DFT results

r²SCAN predicts that tetragonal Ca2CoRu3B4 in P-4m2 has a reflection dip wavelength λ_dip of 540 nm and a reflectivity at the dip of 32 %.
r²SCAN predicts that cubic YPd4In in F-43m has a reflection dip wavelength λ_dip of 620 nm and a reflectivity at the dip of 56 %.
r²SCAN gives tetragonal MnNiCu2 in I-4m2 a reflection dip wavelength λ_dip of 490 nm and a reflectivity at the dip of 51 %.
r²SCAN predicts that tetragonal Ba2PtZn3Ge4 in P-4m2 has a reflection dip wavelength λ_dip of 650 nm and a reflectivity at the dip of 46 %.